Q: What does r²SCAN give for Pd3Hf2Mg in P-3m1, trigonal?
A: The states at the Fermi level per eV per atom of its element (Hf 5d) is 0.96 and the states at the Fermi level per eV per atom of its element (Pd 4d) is 0.22.

Task: estimate the r²SCAN result for SnAu2Sc in Fm-3m, cubic.
Answer: electrons per atom (filled shells, Sc 3d) 1.9, band centre from the Fermi level (filled shells, Sc 3d) -2.74 eV, electrons per atom (filled shells, Au 5d) 9.6, band centre from the Fermi level (filled shells, Au 5d) -5.29 eV, electrons per atom (filled shells, Sn 5s) 1.6 and band centre from the Fermi level (filled shells, Sn 5s) -7.90 eV

Task: estimate the r2SCAN+U result for IrCo2O4 in Imma, orthorhombic.
Answer: largest atomic moment 2.58 μB, magnetisation 0.00 T and lead of parallel spins over the best other order -28 meV per magnetic atom

Task: estimate the r2SCAN+rVV10 result for Rb2K2CdAs2 in R-3m.
Answer: bulk modulus 16 GPa